SrFe2Si2O8 [P-3]; r2SCAN+U; net spin moment: 0.00 μB per atom
HfBe2 [P63/mmc]; DFT-r2SCAN; net spin moment: 0.00 μB per atom
La2TeF4 [R-3m]; DFT-r2SCAN; net spin moment: 0.00 μB per atom
Tl4NiOF4 [P4/nmm]; r2SCAN+U; net spin moment: 0.00 μB per atom
La3Te2I5 [P21/m]; r2SCAN+D4; net spin moment: 0.00 μB per atom
BaC6 [P63/mmc]; DFT-r2SCAN; net spin moment: 0.00 μB per atom
Li2Ag2Al [R-3m]; DFT-r2SCAN; net spin moment: 0.00 μB per atom
AcB6 [Pm-3m]; DFT-PBEsol; net spin moment: 0.00 μB per atom